[DFT (r2SCAN)] RhIr₃Si₂ [Pmc2₁]: Fermi-level DOS including spin-orbit effects = 0.52 per eV per atom, cohesive energy E_c including the spin-orbit interaction = 6.16 eV per atom
[DFT (r2SCAN)] Ba2MgIr2Ga [Ibam]: Fermi-level DOS including spin-orbit effects = 0.41 per eV per atom
[r²SCAN+rVV10] BaPtAs [P2₁3]: Fermi-level DOS including spin-orbit effects = 0.27 per eV per atom
[r²SCAN+U] Sr2MnCrCmO7 [I4mm]: Fermi-level DOS including spin-orbit effects = 0.17 per eV per atom
[DFT (r2SCAN)] YAuGa [Imm2]: Fermi-level DOS including spin-orbit effects = 0.30 per eV per atom
[DFT (r2SCAN)] Ca₂IrZn₇ [P4̄m2]: Fermi-level DOS including spin-orbit effects = 0.37 per eV per atom, cohesive energy E_c including the spin-orbit interaction = 2.36 eV per atom
[DFT (r2SCAN)] ZrTa₄Nb [P3̄m1]: Fermi-level DOS including spin-orbit effects = 1.43 per eV per atom, cohesive energy E_c including the spin-orbit interaction = 6.91 eV per atom
[DFT (r2SCAN)] SrMg₂SnGe [I4mm]: Fermi-level DOS including spin-orbit effects = 0.25 per eV per atom
[DFT (r2SCAN)] LiMgPdSb [F4̄3m]: Fermi-level DOS including spin-orbit effects = 0.09 per eV per atom
[r²SCAN+rVV10] Ba7InSb2O2 [I4/mmm]: Fermi-level DOS including spin-orbit effects = 0.12 per eV per atom
[DFT (r2SCAN)] PtAg₃ [R3̄m]: Fermi-level DOS including spin-orbit effects = 0.34 per eV per atom
[DFT (r2SCAN)] SrPt₄In [F4̄3m]: Fermi-level DOS including spin-orbit effects = 0.35 per eV per atom
[DFT (r2SCAN)] Co₅Ir₃ [Cmmm]: Fermi-level DOS including spin-orbit effects = 0.87 per eV per atom, cohesive energy E_c including the spin-orbit interaction = 5.23 eV per atom
[DFT (r2SCAN)] V₃Ir₇ [C2/m]: Fermi-level DOS including spin-orbit effects = 0.69 per eV per atom, cohesive energy E_c including the spin-orbit interaction = 6.38 eV per atom
[DFT (r2SCAN)] Y₂Cu₂SnSi [P6̄m2]: Fermi-level DOS including spin-orbit effects = 0.35 per eV per atom
[DFT (r2SCAN)] Hf₂In [I4/mmm]: Fermi-level DOS including spin-orbit effects = 0.41 per eV per atom